Lu₅Si₃ in P6₃/mcm by r²SCAN → unit cell volume 357.9 Å³, number of formula units Z 2, volume per atom 22.37 Å³
CaMnRuAs2 in I-4m2 by r²SCAN → volume of the conventional unit cell 186.1 Å³, number of atoms in the cell 10, volume per atom 18.61 Å³
Ca₂C₃ in Cmce by r²SCAN → unit cell volume 291.6 Å³, number of formula units Z 4
BaPbPCl in R3m by PET-MAD-S 1.6 (machine-learned potential) → conventional cell volume (hexagonal axes) 394.9 Å³, number of formula units Z 3, volume per atom 32.91 Å³
Ag₅Al₄ in I4/mmm by r²SCAN → conventional cell volume (18 atoms) 295.3 Å³
Mg₂PbZnTe₄ in Pm by SCAN → volume of the conventional unit cell 268.9 Å³, number of formula units Z 1, volume per atom 33.61 Å³
GaIrV₂O₈ in Pnnm by r²SCAN+U → cell volume V 284.6 Å³, number of atoms in the cell 24
HgGa4As4S in R3m by r²SCAN → volume of the conventional unit cell (hexagonal axes) 698.7 Å³, number of atoms in the cell 30, volume per atom 23.29 Å³
MnTe₂ in Fd3̄m by r²SCAN → volume of the unit cell (48 atoms) 1343 Å³
LuRhIn₅ in P4/mmm by r²SCAN → conventional cell volume 156.2 Å³, number of atoms in the cell 7
Li₂BaSiO₄ in I4̄2m by r²SCAN → conventional cell volume (Z = 2) 197.6 Å³, volume per atom 12.35 Å³
PdNiGe in Amm2 by PBEsol → unit cell volume (Z = 6) 239.7 Å³, volume per atom 13.32 Å³
CaGeO₃ perovskite in Pnma by r²SCAN → unit cell volume (20 atoms) 207.2 Å³
BaSrNb₄O₁₂ in P2/m by SevenNet-0 (machine-learned potential) → cell volume V (18 atoms) 256.7 Å³
wurtzite ZnO in P63mc by PBEsol → unit cell volume 47.16 Å³, number of atoms in the cell 4
Pb2IrRhN2 in Pmmm by rMS-RPBEl → volume of the unit cell 113.4 Å³, number of atoms in the cell 6
orthorhombic Cu₂GeSe₃ by r²SCAN → volume of the conventional unit cell (Z = 2) 259.0 Å³
Mg₅Au in R32 by EAM (force field) → unit cell volume (hexagonal axes, Z = 3) 382.7 Å³, volume per atom 21.26 Å³
Zr₄Ni₃Rh in Amm2 by r²SCAN → unit cell volume 271.4 Å³, number of atoms in the cell 16
PtGaO₄ in Cmmm by r²SCAN → cell volume V 126.0 Å³, number of atoms in the cell 12, volume per atom 10.50 Å³
BaCd₂O₃ in Immm by r²SCAN+rVV10 → cell volume V 184.4 Å³, number of formula units Z 2, volume per atom 15.36 Å³
HgNiO₂ in R3̄m by PBEsol → cell volume (hexagonal axes) 147.2 Å³, number of atoms in the cell 12
Pb₄STe₃ in R3m by MACE-MPA-0 (machine-learned potential) → unit cell volume (hexagonal axes) 840.1 Å³, number of formula units Z 3, volume per atom 35.00 Å³
Nb₂Mn₃Pt in P6₃/mmc by HISS (remark: doubtful: it relaxed to a cell whose proportions differ from the given one's by over 8%) → unit cell volume (12 atoms) 164.9 Å³, volume per atom 13.74 Å³